Computed values

We ran r²SCAN on Ca2Pd2Al (space group Immm) and found that its unit cell volume (10 atoms) is 217.5 Å³. We ran r2SCAN+D3(BJ) on ordered Zr₀.₅Ti₀.₅Se₂ (space group C2, No. 5) and found that its conventional cell volume (48 atoms) is 1138 Å³. When Ta₂NbB₂ (space group P4/mbm, No. 127) is calculated with r²SCAN, the volume of the unit cell is 125.9 Å³ and the number of formula units Z is 2. We ran r2SCAN+rVV10 on Au₄ICl₃ (space group Cmm2, No. 35) and found that its unit cell volume is 419.0 Å³, its number of formula units Z is 2 and its volume per atom is 26.19 Å³. We ran r²SCAN on Tm₁₃In₂ (space group C2/m, No. 12) and found that its conventional cell volume (60 atoms) is 1721 Å³. When Hf₄AgB₆Bi (space group P3m1, No. 156) is calculated with GGA-PBEsol, the unit-cell volume is 155.0 Å³ and the number of formula units Z is 1. When Hf2TiC3 (space group P-3m1) is calculated with r²SCAN, the unit cell volume (6 atoms) is 70.38 Å³. When Hf₂SiGeO₈ (space group Cmmm, No. 65) is calculated with GGA-PBE, the unit cell volume is 260.7 Å³ and the number of formula units Z is 2. We ran GGA-PBEsol on ZrNbAlC (space group P6̄m2, No. 187) and found that its unit-cell volume (Z = 2) is 123.9 Å³ and its volume per atom is 15.49 Å³. We ran r2SCAN+U+rVV10 on V₃TeBr₄Cl₃ (space group P1, No. 1) and found that its volume of the conventional unit cell is 284.7 Å³ and its number of formula units Z is 1. When YInW₂N₆ (space group Pbca, No. 61) is calculated with r2SCAN+rVV10, the volume of the unit cell (80 atoms) is 1135 Å³. We ran r2SCAN+rVV10 on KSbSe₂ (space group P1̄, No. 2) and found that its volume of the conventional unit cell is 483.7 Å³ and its number of formula units Z is 4. When Re₃N (space group P6̄m2, No. 187) is calculated with r2SCAN+rVV10, the volume of the conventional unit cell is 48.52 Å³ and the number of atoms in the cell is 4. When Hf₂TaGe₂ (space group P4/mbm, No. 127) is calculated with PET-OMat-S (machine-learned potential), the unit-cell volume (Z = 2) is 181.2 Å³. When LiSr(CN₂)(OCN) (space group Cmcm, No. 63) is calculated with r²SCAN, the cell volume is 473.9 Å³ and the number of formula units Z is 4. When yttrium sulfide (Y₂S₃) (space group R3̄c, No. 167) is calculated with r2SCAN+rVV10, the unit cell volume (hexagonal axes) is 754.8 Å³, the number of formula units Z is 6 and the volume per atom is 25.16 Å³. When Pd3PtGe2Si2 (space group Pm) is calculated with GGA-PBEsol, the cell volume (8 atoms) is 122.1 Å³. When SnPt₂S₃Se₃ (space group P3m1, No. 156) is calculated with PET-OMat-S+D3(BJ) (machine-learned potential) (remark: doubtful: it relaxed to a cell whose proportions differ from the given one's by over 8%), the unit cell volume is 181.0 Å³, the number of formula units Z is 1 and the volume per atom is 20.11 Å³. We ran r2SCAN+rVV10 on TlTaF6 (space group R-3) and found that its cell volume V (hexagonal axes) is 370.6 Å³ and its number of formula units Z is 3. When Cu₄HfZrTe₆ (space group Cm, No. 8) is calculated with MACE-MPA-0 (machine-learned potential), the cell volume V is 615.2 Å³, the number of formula units Z is 2 and the volume per atom is 25.63 Å³. When Sc2C (space group R-3m) is calculated with r²SCAN, the volume of the unit cell (hexagonal axes, 9 atoms) is 159.7 Å³ and the volume per atom is 17.74 Å³. When Rb₂DyCuCl₆ (space group Fm3̄m, No. 225) is calculated with SevenNet-l3i5 (machine-learned potential), the unit-cell volume is 1128 Å³ and the number of atoms in the cell is 40. When Ta₂Co (space group I4/mcm, No. 140) is calculated with HSE03, the cell volume (12 atoms) is 183.1 Å³ and the volume per atom is 15.26 Å³. When Cd₆ZnS₇ (space group Cm, No. 8) is calculated with GGA-PBEsol, the unit cell volume is 669.7 Å³ and the number of formula units Z is 2.